We ran r²SCAN on Mg3TiIr4 [P4/mmm] and found that its stiffness matrix element C11 is 321 GPa, its stiffness matrix element C12 is 103 GPa, its stiffness matrix element C13 is 130 GPa, its stiffness matrix element C33 is 266 GPa, its stiffness matrix element C44 is 108 GPa and its stiffness matrix element C66 is 82.0 GPa. We ran r2SCAN+U on Cs2KFeF6 [Fm-3m] and found that its energy above hull (E_hull) is 0.0 meV/atom and its density is 4.26 g/cm³. We ran r²SCAN on CuInSeS [Cc] and found that its stiffness matrix element C11 is 106 GPa, its stiffness matrix element C12 is 36.7 GPa, its stiffness matrix element C13 is 57.3 GPa, its stiffness matrix element C22 is 106 GPa, its stiffness matrix element C23 is 57.4 GPa and its stiffness matrix element C33 is 87.8 GPa. We ran r²SCAN on orthorhombic Sc-Ru-Cu-Ga compound Sc₂RuCuGa₄ [Amm2, No. 38] and found that its formation enthalpy is -0.57 eV atom⁻¹. When tusionite (MnSn(BO₃)₂) is calculated with r2SCAN+U, the pressure coefficient of the highest-frequency mode is 4.7 cm-1/GPa, the Grueneisen coefficient of the highest-lying vibrational mode is 0.55, the lowest mode Grüneisen parameter γi, excluding modes below 50 cm-1 is -0.12 and the bulk modulus is 146 GPa. When PuTiO5 [C2/m] is calculated with HSE06, the theoretical direct gap Eg^dir is 2.61 eV. We ran LDA on orthorhombic hafnium chromium nitride Hf₂CrN [Immm, No. 71] and found that its cell volume per atom is 14.4 Å3/atom. When monoclinic C₂HgN₂Se₂ [P2₁/c, No. 14] (under uniaxial strain of -2% in the [010] direction) is calculated with HSEsol, the theoretical lowest direct band-gap energy E_dir is 3.282 eV. We ran r2SCAN+rVV10 on hexagonal Ca-Ni compound CaNi [P6₃/mmc, No. 194] and found that its rigidity modulus is 16.3 GPa, its modulus of elasticity in tension is 42.3 GPa, its Poisson's ratio ν is 0.30, its density is 3.37 g/cm³, its B is 33.1 GPa and its universal anisotropy index A^U is 2.8. When the point defect Zrᵢ in Ruddlesden-Popper Ba₂ZrO₄ is calculated with r2SCAN with HSE06 band edges (remark: further charges may be stable), the emission FWHM at 300 K for hole capture in charge state +3 is 0.70 eV. We ran r²SCAN on tetragonal calcium gold aluminum silicide Ca₂Au₂Al₆Si₃ [I4mm, No. 107] and found that its wavelength at the reflectance minimum is 580 nm and its minimum reflectance of the dip is 49 %. We ran r²SCAN on tetragonal Ba-Pt-Zn-Ga compound Ba₂Pt₄Zn₃Ga [P4̄m2, No. 115] and found that its optical dielectric constant (real part, 633 nm) is -8.9 and its ε2 at 633 nm is 16.